Simulation summary

At the DFT-PBEsol level, MgBeGe2AsP3 in P1, No. 1 (remark: doubtful) shows a relative permittivity εr (electronic contribution, averaged over directions) of 11.34 and a polarization-averaged long-wavelength refractive index of 3.368.

At the DFT-r2SCAN level, high-temperature tetragonal NbPO5 shows a relative permittivity εr (electronic contribution, averaged over directions) of 3.805, a polarization-averaged long-wavelength refractive index of 1.951 and an optical anisotropy Δn (ne − no) of -0.032.

At the DFT-PBEsol level, AgHgPS4 in Pc shows a relative permittivity εr (electronic contribution, averaged over directions) of 7.897 and a polarization-averaged long-wavelength refractive index of 2.810.